Calculated properties

| Crystal | Symmetry | System | Theory | Remark | Result |
|---|---|---|---|---|---|
| Sr4Bi2Sb | I-42d | - | r2SCAN+rVV10 | - | theoretical bandgap energy 0.00 eV |
| LiBaScCl6 | P-31c | - | r2SCAN+rVV10 | - | volume 27.1 Å³/atom |
| PdSe | R3m | - | DFT-r2SCAN | - | real part of the dielectric function at 633 nm -5.5; imaginary part of the dielectric function at 633 nm 18 |
| Rb2AgPS4 | P-1 | - | r2SCAN+rVV10 | - | electric field gradient Vzz at Ag 11.5 ×10²¹ V/m²; Ag-site field-gradient asymmetry parameter 0.35; electric field gradient Vzz at P -1.12 ×10²¹ V/m²; P-site field-gradient asymmetry parameter 0.61 |
| BeZnIBr3 | P1 | - | HSE06+BSE | - | binding energy E_bind of the lowest momentum-direct exciton 1.244 eV; optical gap (lowest bright exciton) 4.223 eV; n at 589 nm including e–h interaction 1.988 |
| YZn3N3 | P6_3/mmc | - | DFT-r2SCAN | - | vibrational frequency with the highest IR intensity 330 1/cm; band strength A of the most intense IR absorption 4400 km/mol; infrared intensity sum 7698 km/mol; maximum polar-mode LO frequency ωLO 626 1/cm |
| tetragonal YNbO4 | I41/a | -1% biaxial strain in the (001) plane | DFT-HSE06 | - | photon energy at which the absorption coefficient reaches 10 μm⁻¹ 5.902 eV; R(589 nm) 12.76 %; refractive index at 589 nm 2.111; extinction coefficient k at 589 nm 0.000; refractive index at 193 nm 3.002; extinction coefficient k at 193 nm 0.766 |
| C6Cl6 | P2_1/c | - | TASK | - | theoretical direct gap Eg,dir 4.299 eV |
| SrY2O4 | Fd-3m | N on O's site | r2SCAN with HSE06 band edges | - | E(2+/1+) - E_VBM 1.01 eV; E_CBM - E(2+/1+) 4.26 eV; E(1+/0) - E_VBM 1.42 eV; E_CBM - E(1+/0) 3.86 eV |
| PrPtSi | I4_1md | - | DFT-r2SCAN | - | elastic shear modulus 43 GPa; Young modulus 115 GPa |
| Rb3Tl2PuO6 | C2/m | - | DFT-HSE06 | - | theoretical bandgap energy 2.82 eV |
| Cs3Sr2Br5Cl2 | I4/mmm | - | r2SCAN+rVV10 | - | DOS effective mass md* of the conduction band 0.41 m_0; Nc at room temperature 6.7e+18 cm^-3; energy difference between the first and second conduction bands 0.46 eV; hole mass 6.0 m_0; effective hole mass for density of states calculations 9.7 m_0; hole effective density of states (Nv) at room temperature 7.6e+20 cm^-3 |
| Bi6ZnO7(PO4)2 | C2 | Zn self-interstitial | r2SCAN with HSE06 band edges | - | unpaired-spin count for q = +2 0.00; unpaired-spin count for q = +1 1; unpaired-spin count for q = 0 0.00 |
| ScPaTe4 | C2/m | - | r2SCAN+rVV10 | - | volume 34.3 Å³/atom |
| YAgTe2 | P-42_1m | - | DFT-r2SCAN | - | net magnetization 0.00 μB per atom |
| CrThS3 | Pnma | (001) surface, ending in 2 S over S, from the bulk band edges | DFT-HSE06 | - | E_vac − E_CBM 3.10 eV |
| Ni3Mo2O8(TeO3) | C2/m | (1 1 -1) face, O termination above O and O | r2SCAN+U | - | on-site magnetic moment μ of the outermost Ni atoms 1.67 μ_B |
| MgCu3P2 | C2/m | - | DFT-r2SCAN | - | mean atoms-in-molecules (AIM) charge on Mg 1.68 e; mean atoms-in-molecules (AIM) charge on Cu 0.14 e; mean atoms-in-molecules (AIM) charge on P -1.05 e |
| TaMoGa | I4mm | - | DFT-r2SCAN | - | volume 16.2 Å³/atom |
| Mn2FeCoC4 | I-4 | -1.2% uniaxial strain along [001] | DFT-PBEsol | - | density of states N(E) averaged over approximately EF ± 0.2 eV 0.435 states/eV per atom; spin polarization around the Fermi energy -89.71 %; largest on-site spin moment 0.650 μ_B; ΔE vs. the undeformed cell 0.776 meV atom⁻¹; uniaxial normal stress (compression negative) -2.000 GPa |
| HfS2 | Fd-3m | S-site P, defect formation energy minimized over growth conditions | r2SCAN with HSE06 band edges | further charges may be stable | energy of defect formation with the Fermi level at the gap centre 1.66 eV |
| Sc2H2IBr3 | P3m1 | - | DFT-r2SCAN | - | directionally averaged hole effective mass (harmonic mean) 1.420 m_0 |
| Sr5Sb4 | Cmce | - | r2SCAN+rVV10 | - | elastic stiffness constant C44 17.0 GPa; elastic stiffness constant C55 26.1 GPa; elastic stiffness constant C66 10.5 GPa |
| BaSm2NiO5 | Immm | - | r2SCAN+U shifted to the HSE06 gap | - | static refractive index n(0) 2.04; ε_inf 4.16; refractive index at 589 nm 2.08; birefringence in the long-wavelength limit 0.040; birefringence at a wavelength of 589 nm 0.043; reciprocal dispersive power 34 |